According to HSE06+D3, C10H6Te2 [P-1, triclinic] has a volume of the conventional unit cell (Z = 2) of 473.7 Å³.
At the r2SCAN+rVV10 level, Hf1 Nb3 Se2 [P21/m, monoclinic] shows a volume of the unit cell of 695.5 Å³, a number of atoms in the cell of 36 and a volume per atom of 19.32 Å³.